BaCu2HfS4 (I222, #23), +2.4% uniaxial strain along [100], other dimensions held by r²SCAN => mean nearest-neighbour distance 2.359 Å, minimum first-shell coordination distance d_min of Hf 2.411 Å, largest Hf–ligand distance in the first coordination shell 2.411 Å
AsGa2Ta5 (I4/mcm, #140), start: r²SCAN by G0W0@r2SCAN => inelastic lifetime τ of 2 eV electrons in the G0W0 approximation 15.9 fs, electron IMFP at 2 eV (G0W0) 4.8 nm, quasihole lifetime at 2 eV from one-shot GW 15.7 fs, hole λ_inel (2 eV, G₀W₀) 2.6 nm, electron IMFP at 5 eV (G0W0) 0.6 nm